Computed values

| Formula | Space group | Method | Remark | Net magnetic moment [μB/formula unit] |
|---|---|---|---|---|
| TiVP | Pnma | DFT-PBE | - | 0.00 |
| InC | Immm, no. 71 | r2SCAN+rVV10 | - | 0.00 |
| InMo₃O₆ | P2₁/m, no. 11 | r2SCAN+rVV10 | - | 0.00 |
| NiZnO2 | P-4m2 | DFT-PBE | not the ground state | 0.00 |
| AgCNi3 | Pm-3m | DFT-r2SCAN | another spin order may be lower | 0.86 |
| orthorhombic Ga₂Se₃ | - | r2SCAN+rVV10 | - | 0.00 |
| YSe | P6₃/mmc, no. 194 | DFT-r2SCAN | - | 0.00 |
| shandite-type Co₃Sn₂S₂ | - | DFT-PBEsol | - | 0.94 |
| Zr₆Fe₈Co₁₄Al | Fm3̄m, no. 225 | DFT-r2SCAN | - | 39.63 |
| La₂NiWO₆ | P2₁/c, no. 14 | DFT-r2SCAN | - | 0.00 |
| Ca2CuTaO6 | P21/m | DFT-r2SCAN | - | 0.00 |
| Mg₂Co₃Sb | R3̄m, no. 166 | DFT-r2SCAN | - | 0.00 |
| La₂TiGaO₆ | P4/mmm, no. 123 | DFT-PBE | another spin order may be lower | 0.72 |
| Chevrel-phase YbMo₆S₈ | - | DFT-r2SCAN | the magnetic order is undecided | 0.58 |
| MgZnGa | P4/nmm, no. 129 | DFT-r2SCAN | - | 0.00 |
| KBaSr₂CdAsS₃ | Pm, no. 6 | DFT-r2SCAN | - | 0.00 |
| VSi₇C₈ | P3m1, no. 156 | DFT-r2SCAN | another spin order may be lower | 0.83 |
| BaPd₂Ga | Pmmn, no. 59 | r2SCAN+rVV10 | - | 0.00 |
| CoVOF₆ | P1, no. 1 | r2SCAN+rVV10 | - | 0.00 |
| CrRuIrGa | R3m | DFT-PBEsol | - | 0.00 |
| Li4CoTiO6 | C2 | r2SCAN+U | - | 0.00 |
| ZnGa₂ | Fddd, no. 70 | r2SCAN+rVV10 | - | 0.00 |
| La₃CuAl₃Ge₂ | P6̄2m, no. 189 | DFT-PBEsol | - | 0.00 |
| Mn8PdSi2Sb4 | I-42m | DFT-PBE | another spin order may be lower | 19.23 |